Computed values

Within SevenNet-l3i5 (machine-learned potential), Mg7FeO8 (space group P4/mmm) is found to have a conventional cell volume (16 atoms) of 156.4 Å³ and a volume per atom of 9.773 Å³.

Within r2SCAN, Tl2ZrO3 (space group Pnma) is found to have a cell volume V of 468.2 Å³ and a number of formula units Z of 4.

CaO₆Ta₂ (space group P4/mmm, #123) was studied in mBEEF, where its unit cell volume (Z = 1) equals 120.2 Å³.

Within r2SCAN, Co₃Fe₂MnNi₄ (space group Pmm2, #25) (remark: doubtful) is found to have a unit cell volume (10 atoms) of 112.5 Å³.

Within r²SCAN+rVV10, C₆Cl₆ (space group P1̄, #2) is found to have a conventional cell volume of 216.0 Å³ and a number of formula units Z of 1.

Within r2SCAN, Ba3PuRe2N8 (space group P-3m1) is found to have a volume of the unit cell (14 atoms) of 248.6 Å³.

Within PBEsol, AuLuO₂ (space group R3̄m, #166) is found to have a unit cell volume (hexagonal axes) of 185.4 Å³ and a number of formula units Z of 3.

Within revPBE+D3, BiF3 (space group Fm-3m) is found to have a volume of the conventional unit cell of 196.1 Å³, a number of formula units Z of 4 and a volume per atom of 12.26 Å³.

ordered In₀.₅Ga₀.₅N (space group P4̄m2, #115) was studied in MS2, where its cell volume equals 54.33 Å³ and its number of atoms in the cell equals 4.

K₂PRb (space group Fm3̄m, #225) was studied in r²SCAN+rVV10, where its volume of the unit cell (Z = 4) equals 495.5 Å³.

MnNaO₄V (space group Cc, #9) was studied in PBE+U, where its conventional cell volume (Z = 4) equals 376.3 Å³.

In2Al3P3Sb2 (space group R3m) was studied in r2SCAN, where its unit cell volume (hexagonal axes, 30 atoms) equals 779.3 Å³.